DFT results

Measurements on InSbO4 (monoclinic) find a density of 6.89 g/cm³. DFT-r2SCAN gives InSbO$_{4}$ (P2/c, No. 13) a calculated density of 6.87 g/cc, an E$_{compound}$ − E$_{competing}$ phases of 9 meV atom⁻¹ and a cohesive energy (E$_{coh}$) of 4.40 eV per atom.

DFT-r2SCAN predicts that CuMg31O32 (P4/mmm) has a calculated density of 3.71 g/cc, an E$_{compound}$ − E$_{competing}$ phases of 9 meV atom⁻¹ and a cohesive energy (E$_{coh}$) of 5.20 eV per atom.

DFT-r2SCAN predicts that Mo$_{3}$InN$_{5}$ (P31m, No. 157) has a calculated density of 7.83 g/cc, an E$_{compound}$ − E$_{competing}$ phases of 82 meV atom⁻¹, a cohesive energy (E$_{coh}$) of 5.18 eV per atom and a D(E$_{F}$) of 0.11 per eV per atom.

Experimentally, NiO2H (β) has a density of 4.6 g/cm³. r2SCAN+U gives NiO$_{2}$H (Cm, No. 8) a calculated density of 4.64 g/cc.

In the lab, Nb4Si (phase not stated) shows a density of 8.01 g/cm³ (pycnometric). DFT-r2SCAN gives Nb$_{4}$Si (P4/nbm, No. 125) a calculated density of 7.72 g/cc, an E$_{compound}$ − E$_{competing}$ phases of 87 meV atom⁻¹, a cohesive energy (E$_{coh}$) of 6.39 eV per atom and a D(E$_{F}$) of 0.75 per eV per atom.

r2SCAN+U predicts that HfCo$_{2}$ZnO$_{6}$ (P2$_{1}$, No. 4) has a calculated density of 7.50 g/cc and an E$_{compound}$ − E$_{competing}$ phases of 100 meV atom⁻¹.

Experiment gives Nb2O5 (phase not stated) a density of 4.6 g/cm³ (given as specific gravity) and a cohesive energy of 6.79 eV per atom. DFT-r2SCAN gives Nb$_{2}$O$_{5}$ (C2, No. 5) a calculated density of 5.55 g/cc, an E$_{compound}$ − E$_{competing}$ phases of 354 meV atom⁻¹ and a cohesive energy (E$_{coh}$) of 6.40 eV per atom.

DFT-r2SCAN predicts that AlY$_{2}$TeSeBr$_{3}$Cl$_{2}$ (C2, No. 5) has a calculated density of 3.50 g/cc, an E$_{compound}$ − E$_{competing}$ phases of 26 meV atom⁻¹ and a cohesive energy (E$_{coh}$) of 4.22 eV per atom.

r2SCAN+rVV10 gives Al0.63P0.3Si0.07O1.83 glass (remark: a learned potential made the glass) a mass density (ρ) of 2.868 g/cc, a modulus of elasticity of 113.032 GPa, a mean coordination of the cations of 4.393, an average bond length d$_{avg}$ of 1.722 Å and a formation energy of -2.933 eV per atom.

Experiment gives BiPO4 (P21/m) a density of 6.323 g/cm³. DFT-r2SCAN gives BiPO$_{4}$ (Cmcm, No. 63) a calculated density of 5.89 g/cc, an E$_{compound}$ − E$_{competing}$ phases of 68 meV atom⁻¹ and a cohesive energy (E$_{coh}$) of 4.86 eV per atom.

r2SCAN+rVV10 predicts that amorphous Ge28In10Te34S28 (remark: a learned potential made the glass) has a mass density (ρ) of 4.752 g/cc, a modulus of elasticity of 25.963 GPa, a ⟨CN⟩ of 2.923, an average bond length d$_{avg}$ of 2.556 Å and a formation energy of -0.167 eV per atom.

DFT-r2SCAN predicts that Zn$_{5}$Ta$_{3}$Ba (P6/mmm, No. 191) has a calculated density of 8.85 g/cc, an E$_{compound}$ − E$_{competing}$ phases of 121 meV atom⁻¹, a cohesive energy (E$_{coh}$) of 3.75 eV per atom and a D(E$_{F}$) of 0.66 per eV per atom.